* Pd<sub>4</sub>AuSn (C2/m), uniaxially strained by +1.5% along [001]: DFT (PBEsol) minimum optical phonon frequency ω<sub>min</sub> at the Γ point (imaginary modes negative) 98.40 cm⁻¹